Formula & Symmetry & Method & Remark & Result \\
\hline
perovskite calcium zirconium sulfide & - & r²SCAN + spin-orbit coupling & - & undoped Seebeck coefficient (a, 900 K) -550 μV/K; undoped Seebeck coefficient (c, 900 K) -310 μV/K \\
Be2Ge2As3P & C2 & HSE06 + spin-orbit coupling & - & undoped Seebeck coefficient (600 K) 71 μV/K; undoped Seebeck coefficient (900 K) 63 μV/K \\
monoclinic ordered GeSe0.5S0.5 & P2_1/m, no. 11 & HSE06 + spin-orbit coupling & - & undoped Seebeck coefficient (900 K) -362 μV/K \\
half-Heusler TaCoSn & F-43m & r²SCAN + spin-orbit coupling & The undoped crystal's own electrons and holes change the coefficient by 10 μV/K or more up to 10¹⁸ per cm³ at 900 K, and the second set's often at heavier doping and lower temperature too. Those values hang on the gap, and on giving electrons and holes the same relaxation time. HSE06 gives these bands a gap of 1.44 eV & undoped Seebeck coefficient (900 K) -41 μV/K \\
trigonal Zn2SrAs2 & P-3m1, no. 164 & r²SCAN + spin-orbit coupling & The undoped crystal's own electrons and holes change the coefficient by 10 μV/K or more up to 10¹⁹ per cm³ at 900 K, and the second set's often at heavier doping and lower temperature too. Those values hang on the gap, and on giving electrons and holes the same relaxation time. r2SCAN usually makes a gap too narrow. HSE06 gives these bands a gap of 1.05 eV & undoped Seebeck coefficient (300 K) -420 μV/K; undoped Seebeck coefficient (600 K) -275 μV/K; undoped Seebeck coefficient (900 K) -207 μV/K \\
CuNb3O8 & P21/c & HSE06 + spin-orbit coupling & - & undoped Seebeck coefficient (900 K) -458 μV/K \\
tetragonal Al2BiS4 & P4/nnc, no. 126 & r²SCAN + spin-orbit coupling & - & undoped Seebeck coefficient (c, 900 K) 616 μV/K \\
kesterite CZTSe & I-4, no. 82 & r²SCAN + spin-orbit coupling & The undoped crystal's own electrons and holes change the coefficient by 10 μV/K or more up to 10¹⁹ per cm³ at 300 K, up to 10²⁰ at 600 K and up to 10²⁰ at 900 K, and the second set's often at heavier doping and lower temperature too. Those values, of which some even have their sign reversed, hang on the gap, and on giving electrons and holes the same relaxation time. r2SCAN usually makes a gap too narrow. HSE06 gives these bands a gap of 0.75 eV & undoped Seebeck coefficient (a, 300 K) -96 μV/K; undoped Seebeck coefficient (a, 600 K) -83 μV/K; undoped Seebeck coefficient (a, 900 K) -88 μV/K; undoped Seebeck coefficient (c, 300 K) -90 μV/K; undoped Seebeck coefficient (c, 600 K) -68 μV/K; undoped Seebeck coefficient (c, 900 K) -42 μV/K \\